DFT results

## Hf2PSn (P63/mmc)
DFT-r2SCAN results
CIELAB lightness: 76
CIELAB a*: 1
CIELAB b* (+ yellow, − blue): 1
CIE 1976 a,b chroma: 1

## Mn4TaZr (R3m)
DFT-r2SCAN results
CIELAB lightness: 79
CIELAB a*: 1
CIELAB b* (+ yellow, − blue): 2
CIE 1976 a,b chroma: 2

## CuMg4 (I4/m)
DFT-r2SCAN results
CIELAB lightness: 95
CIELAB a*: 0.00
CIELAB b* (+ yellow, − blue): -1
CIE 1976 a,b chroma: 1

## CaPt4Sr2Zn3 (P-4m2)
DFT-r2SCAN results
CIELAB lightness: 78
CIELAB a*: -1
CIELAB b* (+ yellow, − blue): 11
CIE 1976 a,b chroma: 11

## alpha-AlCe3
DFT-r2SCAN results
CIELAB lightness: 83
CIELAB a*: 0.00
CIELAB b* (+ yellow, − blue): 2
CIE 1976 a,b chroma: 2

## C2TaV3 (Imma)
DFT-r2SCAN results
CIELAB lightness: 77
CIELAB a*: -1
CIELAB b* (+ yellow, − blue): 1
CIE 1976 a,b chroma: 2

## Ga2Mn3Zn (P4/mmm)
DFT-r2SCAN results
CIELAB lightness: 76
CIELAB a*: 0.00
CIELAB b* (+ yellow, − blue): 1
CIE 1976 a,b chroma: 1

## HfInRh2 (P4/mmm)
DFT-r2SCAN results
CIELAB lightness: 74
CIELAB a*: -1
CIELAB b* (+ yellow, − blue): 8
CIE 1976 a,b chroma: 8

## Ga3Mg2Zn2 (C2/m)
DFT-r2SCAN results
CIELAB lightness: 91
CIELAB a*: 0.00
CIELAB b* (+ yellow, − blue): -1
CIE 1976 a,b chroma: 1

## La8Rh2Ru (C2/m)
DFT-r2SCAN results
CIELAB lightness: 79
CIELAB a*: 1
CIELAB b* (+ yellow, − blue): 4
CIE 1976 a,b chroma: 4

## Te3YZr (C2/m)
r2SCAN+rVV10 results
CIELAB lightness: 66
CIELAB a*: 1
CIELAB b* (+ yellow, − blue): 2
CIE 1976 a,b chroma: 2

## LaHf2Ir2 (I4/mmm)
DFT-r2SCAN results
CIELAB lightness: 76
CIELAB a*: 2
CIELAB b* (+ yellow, − blue): 7
CIE 1976 a,b chroma: 8

## TiMnRu2 (Fm-3m)
DFT-r2SCAN results
CIELAB lightness: 80
CIELAB a*: 0.00
CIELAB b* (+ yellow, − blue): -3
CIE 1976 a,b chroma: 3

## Ga2RhY6 (P-62m)
DFT-r2SCAN results
CIELAB lightness: 73
CIELAB a*: 1
CIELAB b* (+ yellow, − blue): 1
CIE 1976 a,b chroma: 2

## As2Ge2TaTi (P4mm)
DFT-r2SCAN results
CIELAB lightness: 75
CIELAB a*: 0.00
CIELAB b* (+ yellow, − blue): -3
CIE 1976 a,b chroma: 3

## Hf3Ir2CuAl3 (P-62m)
DFT-r2SCAN results
CIELAB lightness: 78
CIELAB a*: 3
CIELAB b* (+ yellow, − blue): 2
CIE 1976 a,b chroma: 3

## TaNbSe4 (P-6m2)
r2SCAN+rVV10 results
CIELAB lightness: 63
CIELAB a*: -1
CIELAB b* (+ yellow, − blue): -5
CIE 1976 a,b chroma: 5

## Ag3GaPd4 (I4/mmm)
DFT-r2SCAN results
CIELAB lightness: 81
CIELAB a*: 0.00
CIELAB b* (+ yellow, − blue): 4
CIE 1976 a,b chroma: 4

## NdNi4Si (Cmmm)
DFT-r2SCAN results
CIELAB lightness: 82
CIELAB a*: 1
CIELAB b* (+ yellow, − blue): 6
CIE 1976 a,b chroma: 6

## CoSn3Y (I4mm)
DFT-r2SCAN results
CIELAB lightness: 79
CIELAB a*: 0.00
CIELAB b* (+ yellow, − blue): 4
CIE 1976 a,b chroma: 4

## AlCaY (P63/mmc)
DFT-r2SCAN results
CIELAB lightness: 78
CIELAB a*: 2
CIELAB b* (+ yellow, − blue): 10
CIE 1976 a,b chroma: 11

## Ag3Mg4Rh2 (P-3m1)
DFT-r2SCAN results
CIELAB lightness: 81
CIELAB a*: 4
CIELAB b* (+ yellow, − blue): 7
CIE 1976 a,b chroma: 8

## Ir4ScSn3Sr2 (P-4m2)
DFT-r2SCAN results
CIELAB lightness: 72
CIELAB a*: 5
CIELAB b* (+ yellow, − blue): -2
CIE 1976 a,b chroma: 6

## NbRh5In4 (P4/mmm)
DFT-r2SCAN results
CIELAB lightness: 77
CIELAB a*: -2
CIELAB b* (+ yellow, − blue): 4
CIE 1976 a,b chroma: 4